Simulation summary

When CoNiPd3 (No. 11) is calculated with r2SCAN, the net magnetization is 0.8 Bohr magnetons per atom. When TaNi7P2 (No. 139) is calculated with r2SCAN, the 5d orbital population per Ta atom (occupied states) is 4.1, the barycentre of the filled part of the Ta 5d band referenced to the Fermi energy is -3.84 eV, the 3d orbital population per Ni atom (occupied states) is 8.8, the barycentre of the filled part of the Ni 3d band referenced to the Fermi energy is -2.72 eV, the 3p orbital population per P atom (occupied states) is 3.9 and the barycentre of the filled part of the P 3p band referenced to the Fermi energy is -5.88 eV. We ran SG4 on Pd15PtGe8Si8 (I4mm) and found that its DOS within ~0.4 eV of EF is 0.276 states/eV per atom. When LuBiO3 (No. 161) is calculated with r2SCAN, the lattice thermal conductivity along the a axis at 300 K from the Boltzmann transport equation with r2SCAN is 3.46 W/mK, the BTE-calculated b-direction phonon thermal conductivity κph at 300 K in r2SCAN is 3.46 W/mK, the c-axis phonon thermal conductivity κph at T = 300 K (Boltzmann transport equation, r²SCAN meta-GGA) is 3.50 W/mK, the cutoff MFP giving half of the total lattice thermal conductivity at 300 K by the BTE with the r2SCAN meta-GGA is 34.6 nm, the mean κ_lat at 300 K with no phonon–isotope scattering (r2SCAN phonon BTE) is 3.47 W/mK and the τ_4ph⁻¹/τ_tot⁻¹ for heat-carrying modes (r2SCAN-BTE, T = 300 K) is 13.0 %.